DFT results

## tetragonal K2Mg2PBi [P4mm, No. 99]
r²SCAN results
heat of formation: -0.67 eV atom⁻¹